NiPt2Cu3 (Pmmm)
functional: PBEsol+DMFT
electronic heat capacity coefficient γ: 24.258 mJ/(mol K²)

RaPH (R3m)
functional: r2SCAN+rVV10
vibrational entropy (50 K): 18.3 J/(mol K)
vibrational entropy (100 K): 41.4 J/(mol K)
vibrational entropy (200 K): 74.1 J/(mol K)
vibrational entropy (298 K): 96.6 J/(mol K)
vibrational entropy (600 K): 140.4 J/(mol K)
vibrational entropy (1000 K): 174.9 J/(mol K)

Nb2FeCoIr2Zn2 (P-4m2)
functional: r2SCAN meta-GGA
energy above hull: 69 meV/atom
cohesive energy: 5.27 eV/atom
states at Fermi level: 0.51 per eV per atom
unenhanced Sommerfeld coefficient: 9.52 mJ/(mol K²)
density: 11.87 g/cm³
formation energy with spin-orbit coupling: -0.338 eV/atom

MgIrNiIn (F-43m)
functional: PBEsol+DMFT
electronic heat capacity coefficient γ: 6.184 mJ/(mol K²)

K2LiNiCl6 (R-3m)
functional: r2SCAN+U
energy above hull: 65 meV/atom
states at Fermi level: 0.26 per eV per atom
unenhanced Sommerfeld coefficient: 6.0 mJ/(mol K²)
density: 2.53 g/cm³

Ba2Pd2Ag15 (R-3m)
functional: r2SCAN meta-GGA
energy above hull: 44 meV/atom
cohesive energy: 3.04 eV/atom
states at Fermi level: 0.31 per eV per atom
unenhanced Sommerfeld coefficient: 14.1 mJ/(mol K²)
density: 9.10 g/cm³

VMn2Co (P4/mmm)
functional: r2SCAN meta-GGA
energy above hull: 53 meV/atom
cohesive energy: 4.13 eV/atom
states at Fermi level: 0.53 per eV per atom
unenhanced Sommerfeld coefficient: 5.04 mJ/(mol K²)
density: 7.31 g/cm³

YNi4As2 (001) (P42/mnm), 3.7 Å film
functional: PBEsol+DMFT
electronic heat capacity coefficient γ: 26.642 mJ/(mol K²)

ThPd6Hg (P4/mmm)
functional: r2SCAN meta-GGA
energy above hull: 0.0 meV/atom
cohesive energy: 4.48 eV/atom
states at Fermi level: 0.39 per eV per atom
unenhanced Sommerfeld coefficient: 7.36 mJ/(mol K²)
density: 12.84 g/cm³
formation energy with spin-orbit coupling: -0.619 eV/atom

Cu3Au2Ga2 (C2/m)
functional: r2SCAN meta-GGA
energy above hull: 49 meV/atom
cohesive energy: 3.54 eV/atom
states at Fermi level: 0.26 per eV per atom
unenhanced Sommerfeld coefficient: 4.27 mJ/(mol K²)
density: 12.03 g/cm³
formation energy with spin-orbit coupling: -0.096 eV/atom

Ti2VSe6 (C2/m)
functional: r2SCAN+rVV10
energy above hull: 20 meV/atom
cohesive energy: 4.58 eV/atom
states at Fermi level: 0.30 per eV per atom
unenhanced Sommerfeld coefficient: 6.39 mJ/(mol K²)
density: 5.18 g/cm³

La2BiTe (I41/amd)
functional: r2SCAN+rVV10
energy above hull: 0.0 meV/atom
cohesive energy: 4.98 eV/atom
states at Fermi level: 0.47 per eV per atom
unenhanced Sommerfeld coefficient: 4.44 mJ/(mol K²)
density: 7.28 g/cm³
formation energy with spin-orbit coupling: -1.587 eV/atom

NiAs-type TiSe (P63/mmc)
functional: PBEsol+DMFT
electronic heat capacity coefficient γ: 5.022 mJ/(mol K²)

La2Mg4PdAg (Amm2)
functional: r2SCAN meta-GGA
energy above hull: 2 meV/atom
cohesive energy: 3.10 eV/atom
states at Fermi level: 0.50 per eV per atom
unenhanced Sommerfeld coefficient: 9.52 mJ/(mol K²)
density: 4.98 g/cm³

Sr3Ga3Ge2SbO14 (P321)
functional: r2SCAN meta-GGA
isochoric heat capacity (50 K): 83 J/(mol K)
isochoric heat capacity (100 K): 202 J/(mol K)
isochoric heat capacity (200 K): 350 J/(mol K)
isochoric heat capacity (298 K): 432 J/(mol K)
isochoric heat capacity (600 K): 527 J/(mol K)
isochoric heat capacity (1000 K): 557 J/(mol K)

HfNbInC (P-3m1)
functional: PBEsol+DMFT
electronic heat capacity coefficient γ: 2.292 mJ/(mol K²)